{"compound": "monoclinic Nb3C2", "space_group": "C2/m", "system": "(101) facet", "method": "r²SCAN", "surface energy [J m⁻²]": 2.2}
{"compound": "orthorhombic indium(II) sulfide", "method": "r2SCAN+rVV10 with independent particles and HSE06's gap, where absorption reaches 1 per μm", "remark": "by direct transitions alone, 0.62 eV above the indirect gap", "absorption onset (α = 1 μm⁻¹) [eV]": 2.42}
{"compound": "tetragonal Hf4ZnGa", "space_group": "P4/mcc", "method": "HSE03", "D(E) averaged from about 0.4 eV below to about 0.4 eV above EF [states/eV per atom]": 0.921}
{"compound": "monoclinic MgMnF4", "space_group": "C2/c", "method": "r2SCAN+U and HSE06", "high-frequency dielectric constant": 2.15, "ionic contribution to the dielectric constant": 6.06, "refr. index": 1.47, "optical anisotropy Δn": 0.022, "below-gap reflectance": 0.036, "electronic part of the polarisability (αel) [Å³ per formula unit]": 4.54, "measured": "MgMnF4 (phase not stated): refractive index = 1.42 (at 589 nm, middle principal value)"}
{"compound": "Na5BiO5", "space_group": "C2/m", "method": "SevenNet-0 (machine-learned potential)", "bulk modulus [GPa]": 58}
{"compound": "L21 Co2VGa", "method": "rVV10", "total magnetic moment per atom [μB/atom]": 0.5, "measured": "saturation moment per atom = 0.49 μB"}
{"compound": "α-aluminium oxide", "space_group": "R-3c", "system": "H_i-H_i complex", "method": "HSE", "remark": "a lower state of H_i–H_i(+3) may be missing", "net spin moment at charge +3 [μB]": 1}
{"compound": "VFeAlC", "space_group": "P-3m1", "method": "r²SCAN", "occupation n_2p per C atom": 3.3, "occupied C 2p band centre relative to EF [eV]": -5.27}
{"compound": "4H-carborundum", "system": "v_Si-H_i complex", "method": "HSE", "remark": "v_Si–H_i can rearrange into a lower defect; another spin is within 0.1 eV", "net spin moment at charge -1 [μB]": 2}
{"compound": "orthorhombic Pt3Zn2Al", "space_group": "Cmmm", "method": "r²SCAN", "reflectance at a wavelength of 450 nm [%]": 44, "reflectance at a wavelength of 550 nm [%]": 51, "reflectance at a wavelength of 633 nm [%]": 59, "reflectance at a wavelength of 650 nm [%]": 60}
{"compound": "tetragonal MnGaGe", "space_group": "P4/nmm", "method": "r²SCAN", "ΔEf [eV atom⁻¹]": -0.1}
{"compound": "tetragonal MgZr2Co2", "space_group": "P4/mbm", "method": "r²SCAN", "λ_dip (reflectance) [nm]": 490, "minimum reflectance of the dip [%]": 51}